Calculated properties

AuAlS2 (R-3m); DFT-PBEsol; volume of the conventional unit cell (hexagonal axes): 228.8 Å³; number of formula units Z: 3; volume per atom: 19.06 Å³
In3SbS2Se4 (Cm, no. 8); PBE+D3(BJ); unit cell volume (20 atoms): 502.3 Å³
BaAg2Sb2 (P4/nmm, no. 129); SevenNet-0 (machine-learned potential); unit cell volume (10 atoms): 282.4 Å³
chalcopyrite BeSnP2; r2SCAN+rVV10; conventional cell volume (Z = 4): 315.4 Å³